[SevenNet-l3i5 (machine-learned potential)] La3O in P6322: unit cell volume = 221.8 Å³, number of atoms in the cell = 8
[PET-MAD-S 1.6 (machine-learned potential)] Pd2AuSbSn in P3m1: unit cell volume (5 atoms) = 99.52 Å³
[r2SCAN+D4] tetragonal Li2CaOTe in P4/mmm: unit cell volume = 86.36 Å³, number of atoms in the cell = 5
[vdW-DF-cx] trigonal NaLiNbSe2 in P3m1: unit cell volume = 110.6 Å³, number of formula units Z = 1
[r²SCAN] orthorhombic Sr2Hf(CN2)4 in Pmna: unit cell volume (30 atoms) = 491.4 Å³, volume per atom = 16.38 Å³
[r²SCAN] trigonal AgScS2 in P3m1: unit cell volume (4 atoms) = 83.52 Å³
[SOGGA11] CdPt5Pd2 in I4/mmm: unit cell volume = 249.9 Å³, number of atoms in the cell = 16
[vdW-DF-cx] rhombohedral Mo2CrMn3 in R-3m: unit cell volume (hexagonal axes) = 220.6 Å³, number of atoms in the cell = 18
[HSE] perovskite CaHfO3: unit cell volume = 254.4 Å³, number of atoms in the cell = 20
[r²SCAN] ZnGa2S4 in P-42m: unit cell volume (7 atoms) = 145.1 Å³, volume per atom = 20.73 Å³
[GGA-PBE] rhombohedral Ga5As4Sb in R3m: unit cell volume (hexagonal axes) = 749.6 Å³, number of formula units Z = 3, volume per atom = 24.99 Å³
[r2SCAN+rVV10] orthorhombic ZrSnSe2S2 in Pmn21: unit cell volume (Z = 2) = 299.6 Å³
[r²SCAN] rhombohedral Ge3Si3C2 in R3m: unit cell volume (hexagonal axes) = 383.2 Å³, number of formula units Z = 3
[r²SCAN] monoclinic Sr2CoMnSi2O10 in P21/c: unit cell volume (Z = 2) = 369.6 Å³, volume per atom = 11.55 Å³
[r2SCAN+U] rhombohedral Al2CrVO6 in R3: unit cell volume (hexagonal axes) = 277.2 Å³, number of formula units Z = 3
[r²SCAN] tetragonal NbB in I41/amd: unit cell volume = 182.7 Å³, number of formula units Z = 8
[PBE+D3(BJ)] orthorhombic ordered In0.5Ga0.5P0.5As0.5 in I212121: unit cell volume = 391.4 Å³, number of atoms in the cell = 16
[LDA] tetragonal TiIrCu2 in P4/mmm: unit cell volume = 50.76 Å³, number of atoms in the cell = 4
[r²SCAN] rhombohedral LiBi in R-3m: unit cell volume (hexagonal axes) = 143.9 Å³, number of formula units Z = 3, volume per atom = 23.98 Å³
[r2SCAN+D3(BJ)] KSrHgBi in F-43m: unit cell volume (16 atoms) = 535.4 Å³
[r²SCAN] BaCO2F2 in C2/m: unit cell volume = 669.2 Å³, number of formula units Z = 6
[LDA] trigonal CuAu2AgIn in P3m1: unit cell volume (5 atoms) = 89.39 Å³
[GGA-PBEsol] Mn2BiSbSe4I2 in Cm: unit cell volume (Z = 2) = 521.8 Å³
[r²SCAN] V2SiB2 in P63/mmc: unit cell volume (Z = 2) = 103.4 Å³